GGA-PBEsol gives Ga4N (space group Pm-3m) a unit cell volume of 78.75 Å³ and a number of atoms in the cell of 5.

DFT-LDA gives As3Cd2GePSi (space group P1, triclinic) a unit cell volume (8 atoms) of 185.2 Å³.

HSE gives Ag2S3Si (space group Cmc2_1, orthorhombic) a unit cell volume (Z = 4) of 520.2 Å³ and a volume per atom of 21.68 Å³.

GGA-PBEsol predicts that Cd4SnTe5 (cadmium tin telluride) (space group I4/mmm, tetragonal) has a unit cell volume (20 atoms) of 554.0 Å³.

r²SCAN predicts that Sr2FeAuS4 (strontium iron gold sulfide) (space group Pmc2_1, orthorhombic) has a unit cell volume (64 atoms) of 1651 Å³ and a volume per atom of 25.79 Å³.

GGA-PBEsol predicts that FInO3Se (space group P-1, triclinic) has a unit cell volume of 170.1 Å³ and a number of atoms in the cell of 12.

GGA-PBEsol gives HfZrTi2N4 (space group R3m) a unit cell volume (hexagonal axes) of 251.1 Å³ and a number of atoms in the cell of 24.

MACE-MPA-0 (machine-learned potential) gives ordered PbS0.25Se0.75 (space group R3m, rhombohedral) a unit cell volume (hexagonal axes) of 923.1 Å³, a number of atoms in the cell of 24 and a volume per atom of 38.46 Å³.

r²SCAN predicts that Y2HfAs3 (yttrium hafnium arsenide) (space group P-3m1, trigonal) has a unit cell volume (6 atoms) of 136.4 Å³ and a volume per atom of 22.73 Å³.

r²SCAN gives Y3IrC (yttrium iridium carbide) (space group Pnma, orthorhombic) a unit cell volume of 429.2 Å³ and a number of formula units Z of 4.

r2SCAN+U predicts that FeNbI6 (space group P-1) has a unit cell volume (Z = 1) of 281.0 Å³.

r2SCAN+rVV10 gives the Ba-Ir-Bi compound BaIrBi2 (space group Cmcm, orthorhombic) a unit cell volume (16 atoms) of 475.2 Å³.

revTPSS predicts that Ba2CdH6 (barium cadmium hydride) (space group P-3m1, trigonal) has a unit cell volume of 128.7 Å³ and a number of formula units Z of 1.

r²SCAN predicts that the Sr-Au-Al compound SrAu6Al (space group P4/mmm, tetragonal) has a unit cell volume of 167.4 Å³ and a number of atoms in the cell of 8.

GGA-PBE predicts that Sc4YN5 (space group R-3m) has a unit cell volume (hexagonal axes) of 364.7 Å³ and a number of formula units Z of 3.

MS-PBEl predicts that HfPdCdAl (space group F-43m) has a unit cell volume of 280.8 Å³, a number of atoms in the cell of 16 and a volume per atom of 17.55 Å³.

HSE gives MgS (space group F-43m) a unit cell volume (Z = 4) of 181.6 Å³ and a volume per atom of 22.70 Å³.

r²SCAN predicts that the La-Cu-Zn compound La2Cu3Zn2 (space group Cmcm, orthorhombic) has a unit cell volume (28 atoms) of 554.7 Å³.

GGA-PBE predicts that LiAgBe2P2 (lithium silver beryllium phosphide) (space group P4mm, tetragonal) has a unit cell volume (6 atoms) of 83.14 Å³ and a volume per atom of 13.86 Å³.

r²SCAN gives Sm7Tl6Si2 (samarium thallium silicide) (space group Cmmm, orthorhombic) a unit cell volume (Z = 2) of 804.0 Å³ and a volume per atom of 26.80 Å³.

PET-MAD-S 1.6 (machine-learned potential) predicts that B2BaBi2S8Sr (space group Cm, monoclinic) has a unit cell volume of 692.6 Å³ and a number of formula units Z of 2.

r²SCAN predicts that Br2CsFSn (space group P2_1/m, monoclinic) has a unit cell volume (Z = 2) of 319.3 Å³ and a volume per atom of 31.93 Å³.

optB86b-vdW gives Al2Ga2S5Se (space group P2/m, monoclinic) a unit cell volume of 413.2 Å³, a number of formula units Z of 2 and a volume per atom of 20.66 Å³.

GGA-PBEsol gives LaCoP (lanthanum cobalt phosphide) (space group I4_1md, tetragonal) a unit cell volume of 218.0 Å³ and a number of atoms in the cell of 12.